DFT results

Ga3 In1 N4 [#156], Ga self-interstitial, in equilibrium with the phases into which the crystal would decompose
functional: r2SCAN with HSE06 band edges
remark: further charges may be stable
formation energy with the Fermi level at midgap: 4.68 eV

Hf1 S1 Te1 [#39]
functional: HSE06
computed Eg (direct): 1.10 eV
computed electronic band gap Eg with SOC included: 0.10 eV
computed lowest direct energy gap with spin–orbit effects: 0.84 eV

Ru1 Se2 [#11]
functional: r2SCAN+rVV10
hole band mass in a direction inclined at 14° to [001]: 0.32 m0
mh* (14° from a*): 1.4 m0
effective mass of holes in the b direction: 1.8 m0

F-43m GaP(110) on F-43m BeTe(110)
functional: r2SCAN+rVV10
remark: this method missed its lab check
CBO (film − the substrate): -0.61 eV

ullmannite-type IrSbSe [P213]
functional: LDA
remark: doubtful: it includes the strain energy of another functional's geometry
ΔEf: -0.49 eV atom⁻¹

HfO2 [Pca21], La on Hf's site next to Zr on Hf's site
functional: PBE0
E(0/-) - E_VBM: 1.13 eV

O5 Se1 Tl12 [#12]
functional: r2SCAN+rVV10
number of electrons in occupied 6s states per Tl atom: 1.6
normalized first moment of the occupied Tl 6s projected density of states about the VBM: -4.42 eV
number of electrons in occupied 6p states per Tl atom: 1.0
normalized first moment of the occupied Tl 6p projected density of states about the VBM: -3.19 eV
number of electrons in occupied 2p states per O atom: 4.9
normalized first moment of the occupied O 2p projected density of states about the VBM: -2.42 eV

MgTiPd2 [Fm-3m], on the lattice of MgHfPd2
functional: PBEsol
remark: without LO-TO splitting
highest phonon wavenumber at q = 0 (without LO–TO splitting): 257 cm⁻¹

Ca1 O3 Se1 [#14], (100) slab, O-terminated, with Se beneath, from the bulk band edges
functional: HSE06
surface electron affinity: 0.93 eV

Sr5As4 [Cmce], electrons
functional: r2SCAN + SOC
remark: The undoped crystal's own electrons and holes change the coefficient by 10 μV/K or more up to 10¹⁸ per cm³ at 600 K and up to 10¹⁹ at 900 K, and the second set's often at heavier doping and lower temperature too. Those values hang on the gap, and on giving electrons and holes the same relaxation time. r2SCAN usually makes a gap too narrow. HSE06 gives these bands a gap of 1.03 eV
peak relaxation-time-normalized power factor at 300 K: 30 ×10¹⁰ W/(m K² s)
peak relaxation-time-normalized power factor at 600 K: 49 ×10¹⁰ W/(m K² s)
peak relaxation-time-normalized power factor at 900 K: 56 ×10¹⁰ W/(m K² s)

Br6 Mn1 Np1 [#148]
functional: r2SCAN+U
energy above hull (E_hull): 14 meV atom⁻¹
mass density: 5.07 g/cc

Al1 In4 Sb5 [#82]
functional: r2SCAN+D3(BJ)
direction-averaged hole mass mh (harmonic mean): 0.079 m0

Bi4MnFe3O12 [P1]
functional: r2SCAN+U
compression modulus: 106 GPa

R-3c AlF3(11-20) on R-3c TeO3(11-20), fit 2
functional: r2SCAN+rVV10
ideal work of separation: 2.23 J m⁻²
shortest nearest-neighbor distance across the interface: 1.82 Å
interfacial dipole energy: 1.07 eV

Ir1 Ni1 O6 Sb1 [#102], at 600 K
functional: r2SCAN+U
cubic anharmonic force as a percentage of the harmonic force at classical thermal displacements: 18
4ph percentage of the scattering rate of heat-carrying modes: 6
percentage contribution of tunneling to thermal conductivity: 4

Br8 Cs3 Cu2 Li1 [#12]
functional: r2SCAN+U+rVV10
net spin moment: 0.00 Bohr magnetons per atom

Pt1 Rh1 Sn2 Zn3 [#194]
functional: r2SCAN
density of states at the Fermi level: 0.33 per eV per atom

BAs(100) (F-43m)/YN(100) (Fm-3m) interface, lattice match 2
functional: r2SCAN+rVV10 with HSE06 band edges
VBO (film − the substrate): 0.768 eV
CBO (film − the substrate): 1.46 eV

Ag1 Sn1 [#11]
functional: r2SCAN
interband contribution to ε2 at 0.5 eV: 69
interband contribution to ε2 at 0.75 eV: 53
interband contribution to ε2 at 1 eV: 37
interband contribution to ε2 at 1.25 eV: 31
interband contribution to ε2 at 1.5 eV: 24
interband contribution to ε2 at 2 eV: 19

Cs2 O3 Sn2 [#62], at 300 K
functional: r2SCAN+rVV10
cubic anharmonic force as a percentage of the harmonic force at classical thermal displacements: 21
4ph percentage of the scattering rate of heat-carrying modes: 9
percentage contribution of tunneling to thermal conductivity: 13

Na1 P15 [#2], n-type carriers
functional: r2SCAN + SOC
thermoelectric power at 600 K and a carrier density of 1e+18 cm⁻³: -643 μV/K
thermoelectric power at 600 K and a carrier density of 1e+19 cm⁻³: -445 μV/K
thermoelectric power at 600 K and a carrier density of 1e+20 cm⁻³: -251 μV/K
thermoelectric power at 600 K and a carrier density of 1e+21 cm⁻³: -92 μV/K

La1 O19 Ta7 [#188], at 300 K
functional: r2SCAN
median group velocity of heat-carrying phonons along the direction of highest thermal conductivity: 2.9 km/s

Ba1 O4 Rb2 Sn1 [#82]
functional: r2SCAN
number of electrons in occupied 5p states per Sn atom: 1.0
normalized first moment of the occupied Sn 5p projected density of states about the VBM: -2.13 eV
number of electrons in occupied 2p states per O atom: 5.2
normalized first moment of the occupied O 2p projected density of states about the VBM: -0.92 eV

Au1 La2 Si2 Zn1 [#187]
functional: r2SCAN
lattice parameter a: 4.278 Å
lattice constant c: 8.771 Å